monoclinic Rb2NaNp3S8 [Pc]
functional: r²SCAN+rVV10
unit cell volume (28 atoms): 864.6 Å³